Simulation summary

crystal & symmetry & functional & energy of mixing from Sb8Te3 and Sb8Se3 in the R-3m structure [meV/atom] \\
\hline
ordered Sb$_{8}$Te$_{0.5}$Se$_{2.5}$ & P2/m, #10 & r²SCAN+rVV10 & 7.248 \\